Compound & Space group & Theory & Result \\
\hline
Pt12Mn3Zr & P4/mmm & r²SCAN & E above hull 5 meV atom⁻¹; cohesive energy per atom 5.89 eV atom⁻¹; N(EF) 0.68 per eV per atom; bare Sommerfeld coefficient 25.8 mJ/(mol K²); crystallographic density Dx 17.62 g/cm³; DFT+SOC formation energy -0.641 eV atom⁻¹ \\
Cu2LuSi2 & I4/mmm & r²SCAN & S_vib(50 K) 13.0 J/(mol K); S_vib(100 K) 46.0 J/(mol K); S_vib(200 K) 104.0 J/(mol K); S_vib(298 K) 146.5 J/(mol K); S_vib(600 K) 229.0 J/(mol K); S_vib(1000 K) 291.5 J/(mol K) \\